First-principles data

When monoclinic Ba6P3S (#14) is calculated with r²SCAN+rVV10, the distance to the convex hull is 108 meV/atom, the E_coh is 4.06 eV/atom, the density of states at the Fermi level is 0.30 per eV per atom, the bare Sommerfeld coefficient is 7.1 mJ/(mol K²) and the ρ is 4.20 g/cm3.
When orthorhombic YZnZr2 (#71) is calculated with DFT (r2SCAN), the distance to the convex hull is 67 meV/atom, the E_coh is 4.37 eV/atom, the density of states at the Fermi level is 0.72 per eV per atom, the bare Sommerfeld coefficient is 6.76 mJ/(mol K²) and the ρ is 6.07 g/cm3.
When Ca2Pm3Tl4 (P-3m1) is calculated with DFT (r2SCAN) (remark: 4f levels left out), the distance to the convex hull is 54 meV/atom, the density of states at the Fermi level is 0.58 per eV per atom, the bare Sommerfeld coefficient is 12.33 mJ/(mol K²), the ρ is 8.26 g/cm3 and the heat of formation with spin-orbit effects included is -0.491 eV/atom.
When orthorhombic CoSc6Zn5 (#65) is calculated with DFT (r2SCAN), the distance to the convex hull is 7 meV/atom, the E_coh is 3.41 eV/atom, the density of states at the Fermi level is 0.63 per eV per atom, the bare Sommerfeld coefficient is 17.8 mJ/(mol K²) and the ρ is 5.03 g/cm3.
We ran DFT (r2SCAN) on orthorhombic Ge2Mg3Ni2 (#57) and found that its distance to the convex hull is 8 meV/atom, its E_coh is 3.52 eV/atom, its density of states at the Fermi level is 0.28 per eV per atom, its bare Sommerfeld coefficient is 4.55 mJ/(mol K²) and its ρ is 4.94 g/cm3.
When orthorhombic Sb4Sc3Ti (#65) is calculated with DFT (r2SCAN), the distance to the convex hull is 52 meV/atom, the E_coh is 4.30 eV/atom, the density of states at the Fermi level is 0.27 per eV per atom, the bare Sommerfeld coefficient is 5.04 mJ/(mol K²), the ρ is 5.67 g/cm3 and the heat of formation with spin-orbit effects included is -0.930 eV/atom.
When hexagonal C2CuInZr4 (#187) is calculated with DFT (r2SCAN), the distance to the convex hull is 98 meV/atom, the E_coh is 6.17 eV/atom, the density of states at the Fermi level is 0.60 per eV per atom, the bare Sommerfeld coefficient is 11.36 mJ/(mol K²) and the ρ is 6.87 g/cm3.
When rhombohedral Ni16Y2Zn (#160) is calculated with DFT (r2SCAN), the distance to the convex hull is 17 meV/atom, the E_coh is 4.62 eV/atom, the density of states at the Fermi level is 1.08 per eV per atom, the bare Sommerfeld coefficient is 48.4 mJ/(mol K²) and the ρ is 8.36 g/cm3.
When tetragonal CN2OSc4 (#139) is calculated with DFT (r2SCAN), the distance to the convex hull is 5 meV/atom, the E_coh is 6.68 eV/atom, the density of states at the Fermi level is 0.014 per eV per atom, the bare Sommerfeld coefficient is 0.24 mJ/(mol K²) and the ρ is 4.21 g/cm3.
When monoclinic Cu2S3Se (#6) is calculated with DFT (r2SCAN), the distance to the convex hull is 34 meV/atom, the E_coh is 3.36 eV/atom, the density of states at the Fermi level is 0.44 per eV per atom, the bare Sommerfeld coefficient is 6.18 mJ/(mol K²) and the ρ is 4.87 g/cm3.
When trigonal Au2PtZn7 (#156) is calculated with DFT (r2SCAN), the distance to the convex hull is 50 meV/atom, the E_coh is 2.53 eV/atom, the density of states at the Fermi level is 0.26 per eV per atom, the bare Sommerfeld coefficient is 6.2 mJ/(mol K²), the ρ is 10.49 g/cm3 and the heat of formation with spin-orbit effects included is -0.248 eV/atom.
When Na5TeO6 (C2/m) is calculated with DFT (r2SCAN), the distance to the convex hull is 36 meV/atom, the E_coh is 3.64 eV/atom, the density of states at the Fermi level is 0.55 per eV per atom, the bare Sommerfeld coefficient is 15.5 mJ/(mol K²), the ρ is 3.79 g/cm3 and the heat of formation with spin-orbit effects included is -1.573 eV/atom.
When orthorhombic MgPtZr (#62) is calculated with DFT (r2SCAN), the distance to the convex hull is 36 meV/atom, the E_coh is 5.19 eV/atom, the density of states at the Fermi level is 0.64 per eV per atom, the bare Sommerfeld coefficient is 4.53 mJ/(mol K²), the ρ is 8.99 g/cm3 and the heat of formation with spin-orbit effects included is -0.824 eV/atom.
We ran DFT (r2SCAN) on monoclinic AuPdSn6 (#12) and found that its distance to the convex hull is 82 meV/atom, its E_coh is 3.47 eV/atom, its density of states at the Fermi level is 0.51 per eV per atom, its bare Sommerfeld coefficient is 9.60 mJ/(mol K²), its ρ is 7.78 g/cm3 and its heat of formation with spin-orbit effects included is -0.091 eV/atom.
When orthorhombic Cr3MoV4 (#47) is calculated with DFT (r2SCAN), the distance to the convex hull is 56 meV/atom, the E_coh is 4.34 eV/atom, the density of states at the Fermi level is 0.96 per eV per atom, the bare Sommerfeld coefficient is 18.16 mJ/(mol K²) and the ρ is 7.20 g/cm3.
When orthorhombic Cl7Pu2Tl2 (#65) is calculated with r²SCAN+rVV10, the distance to the convex hull is 51 meV/atom, the E_coh is 3.95 eV/atom, the density of states at the Fermi level is 0.68 per eV per atom, the bare Sommerfeld coefficient is 17.7 mJ/(mol K²), the ρ is 5.85 g/cm3 and the heat of formation with spin-orbit effects included is -1.940 eV/atom.
When cubic BaPdSr (#216) is calculated with DFT (r2SCAN), the distance to the convex hull is 58 meV/atom, the E_coh is 3.05 eV/atom, the density of states at the Fermi level is 0.14 per eV per atom, the bare Sommerfeld coefficient is 0.99 mJ/(mol K²) and the ρ is 4.91 g/cm3.
When hexagonal Ba6RhSb2 (#189) is calculated with r²SCAN+rVV10, the distance to the convex hull is 77 meV/atom, the E_coh is 3.52 eV/atom, the density of states at the Fermi level is 0.80 per eV per atom, the bare Sommerfeld coefficient is 16.92 mJ/(mol K²), the ρ is 5.63 g/cm3 and the heat of formation with spin-orbit effects included is -0.767 eV/atom.
When HfCr4Al (F-43m) is calculated with DFT (r2SCAN), the distance to the convex hull is 289 meV/atom, the E_coh is 3.85 eV/atom, the density of states at the Fermi level is 1.05 per eV per atom, the bare Sommerfeld coefficient is 14.94 mJ/(mol K²), the ρ is 7.49 g/cm3 and the heat of formation with spin-orbit effects included is 0.130 eV/atom.
When orthorhombic AlMg2Pd3 (#65) is calculated with DFT (r2SCAN), the distance to the convex hull is 0.0 meV/atom, the E_coh is 4.02 eV/atom, the density of states at the Fermi level is 0.38 per eV per atom, the bare Sommerfeld coefficient is 5.28 mJ/(mol K²) and the ρ is 7.19 g/cm3.
When tetragonal AuNbZn (#107) is calculated with DFT (r2SCAN), the distance to the convex hull is 22 meV/atom, the E_coh is 3.97 eV/atom, the density of states at the Fermi level is 0.32 per eV per atom, the bare Sommerfeld coefficient is 2.25 mJ/(mol K²), the ρ is 12.11 g/cm3 and the heat of formation with spin-orbit effects included is -0.209 eV/atom.
We ran DFT (r2SCAN) on tetragonal Ni4Sb3SnSr2 (#115) and found that its distance to the convex hull is 23 meV/atom, its E_coh is 3.86 eV/atom, its density of states at the Fermi level is 0.54 per eV per atom, its bare Sommerfeld coefficient is 12.7 mJ/(mol K²), its ρ is 7.23 g/cm3 and its heat of formation with spin-orbit effects included is -0.550 eV/atom.
We ran DFT (r2SCAN) on tetragonal La4Pt4Sr (#87) and found that its distance to the convex hull is 31 meV/atom, its E_coh is 5.57 eV/atom, its density of states at the Fermi level is 0.65 per eV per atom, its bare Sommerfeld coefficient is 13.77 mJ/(mol K²), its ρ is 8.53 g/cm3 and its heat of formation with spin-orbit effects included is -1.055 eV/atom.
We ran DFT (r2SCAN) on Hf3GaC (Cmcm) and found that its distance to the convex hull is 0.0 meV/atom, its E_coh is 6.68 eV/atom, its density of states at the Fermi level is 0.47 per eV per atom, its bare Sommerfeld coefficient is 5.50 mJ/(mol K²), its ρ is 12.09 g/cm3 and its heat of formation with spin-orbit effects included is -0.773 eV/atom.
When Ag5In2 (Cccm) is calculated with DFT (r2SCAN), the distance to the convex hull is 22 meV/atom, the E_coh is 2.77 eV/atom, the density of states at the Fermi level is 0.31 per eV per atom, the bare Sommerfeld coefficient is 5.04 mJ/(mol K²) and the ρ is 9.52 g/cm3.
When orthorhombic BCrNb (#62) is calculated with DFT (r2SCAN), the distance to the convex hull is 86 meV/atom, the E_coh is 5.85 eV/atom, the density of states at the Fermi level is 0.40 per eV per atom, the bare Sommerfeld coefficient is 2.79 mJ/(mol K²) and the ρ is 7.53 g/cm3.
We ran r²SCAN+rVV10 on NiCrSe2 (P21/c) and found that its distance to the convex hull is 153 meV/atom, its E_coh is 3.98 eV/atom, its density of states at the Fermi level is 0.16 per eV per atom, its bare Sommerfeld coefficient is 1.48 mJ/(mol K²) and its ρ is 5.87 g/cm3.
When monoclinic CuLa2RuZn (#11) is calculated with DFT (r2SCAN), the distance to the convex hull is 93 meV/atom, the E_coh is 4.15 eV/atom, the density of states at the Fermi level is 0.66 per eV per atom, the bare Sommerfeld coefficient is 7.85 mJ/(mol K²) and the ρ is 7.43 g/cm3.
We ran DFT (r2SCAN) on ScHfRuRh (P4mm) and found that its distance to the convex hull is 33 meV/atom, its E_coh is 6.47 eV/atom, its density of states at the Fermi level is 0.28 per eV per atom, its bare Sommerfeld coefficient is 2.64 mJ/(mol K²), its ρ is 10.58 g/cm3 and its heat of formation with spin-orbit effects included is -0.939 eV/atom.
We ran DFT (r2SCAN) on tetragonal LaNbRu (#129) and found that its distance to the convex hull is 87 meV/atom, its E_coh is 5.76 eV/atom, its density of states at the Fermi level is 1.00 per eV per atom, its bare Sommerfeld coefficient is 7.08 mJ/(mol K²) and its ρ is 7.97 g/cm3.
We ran r²SCAN+rVV10 on tetragonal AgBa2Bi (#123) and found that its distance to the convex hull is 125 meV/atom, its E_coh is 3.25 eV/atom, its density of states at the Fermi level is 0.32 per eV per atom, its bare Sommerfeld coefficient is 3.00 mJ/(mol K²), its ρ is 6.73 g/cm3 and its heat of formation with spin-orbit effects included is -0.714 eV/atom.
When monoclinic La2MgY2 (#12) is calculated with DFT (r2SCAN), the distance to the convex hull is 90 meV/atom, the E_coh is 3.53 eV/atom, the density of states at the Fermi level is 1.03 per eV per atom, the bare Sommerfeld coefficient is 12.10 mJ/(mol K²) and the ρ is 4.77 g/cm3.